Computed values

Calculations on Ba2GdNbO6 [Fm-3m] with HSE06 hybrid DFT yield a theoretical E_gap of 4.43 eV.
With GGA-PBEsol, we obtain for Ir3Se2Te4 [C2/m] (+0.75% uniaxial strain along [100]) a near-Fermi-level density of states (DOS, window half-width ≈ 0.2 eV) of 0.173 states/eV per atom, an E_strained − E_unstrained of 0.660 meV/atom and a uniaxial normal stress (compression negative) of 1.299 GPa.
With r2SCAN+U+rVV10, we obtain for RbCo2PdBr8 [P-1] an electron effective mass mn* (density of states) of 5.2 m_0, an effective density of states at the conduction band edge at 300 K of 3e+20 per cm³, a CB1–CB2 separation within the CBM spin channel of 1.93 eV, an exchange splitting between the conduction band minima of the two spin channels of 0.23 eV, an effective hole mass of 2.0 m_0 and a density-of-states mass md* for holes of 1.4 m_0.
Calculations on HfAu8Zn2 [C2/m] with r2SCAN meta-GGA yield a hafnium electric field gradient (Vzz) of 3.41 ×10²¹ V/m², an absolute value of the nuclear quadrupole coupling constant of hafnium of 278 MHz, a highest NQR transition frequency for Hf of 59.5 MHz, a zinc electric field gradient (Vzz) of 1.80 ×10²¹ V/m² and an electric field gradient asymmetry η at the zinc nucleus of 0.08.
With r2SCAN meta-GGA, we obtain for K2HAsO4·6H2O [Cc] a second-order elastic constant C44 of 7.5 GPa, a second-order elastic constant C55 of 8.1 GPa, a second-order elastic constant C66 of 10.7 GPa, a second-order elastic constant C15 of 1.6 GPa, a second-order elastic constant C25 of -0.9 GPa and a second-order elastic constant C35 of -0.5 GPa.
With r2SCAN with spin–orbit coupling, we obtain for Hf8Co3Cu [C222] a magnetocrystalline anisotropy energy per unit volume of 0.35 MJ/m³, a MCA energy of 0.16 meV per magnetic atom and a magnetization due to electron spin of 0.05 T.
With HSE06 hybrid DFT, we obtain for the fluorine–nitrogen complex (F_i–N_O) in InGaZnO4 [P2/m] (compositionally ordered alloy) (remark: N_O–F_i can rearrange into a lower defect; F_i can rearrange into a lower defect) an Eb for n-type limit, EF = Ec (isolated defects minus complex) of -0.43 eV.
Calculations on MnTi(BO3)2 [R-3] with r2SCAN+U yield a formation energy of -2.76 eV atom⁻¹.
With r2SCAN+rVV10 with HSE06 band edges, we obtain for a fluorine atom occupying a selenium lattice site in Ga2SbSe4 [P4/nnc] a charge-state transition level (+/-) referenced to the VBM of 1.55 eV and a charge-state transition level (+/-) under the CBM of 0.93 eV.
Calculations on wolframite-type GaTaO4 [P2/c] (+1% uniaxial strain along [100], other dimensions held) with r2SCAN meta-GGA yield an ε(0) of 21.9.
Calculations on Bi substituting for Sb in YbCuSb [Cmc21] (1 in 8) with GGA-PBEsol yield an a of 4.473 angstrom, a lattice constant b of 7.749 angstrom, a lattice constant c of 7.225 angstrom, an average distance from the dopant site to its 3 nearest neighbors of 2.706 angstrom and a change in average atomic volume of 0.866 %.
With PBEsol with spin–orbit coupling, we obtain for La3Ta2N6 [I4/mmm] an electron-phonon coupling strength of 0.78, a relative contribution of the three lowest phonon branches to λ of 23 %, a superconducting transition temperature of 6.9 K, a Tc^aniso of 7.2 K, a critical temperature Tc estimated with McMillan's equation of 7.7 K and a critical temperature Tc estimated with the Allen–Dynes equation of 8.1 K.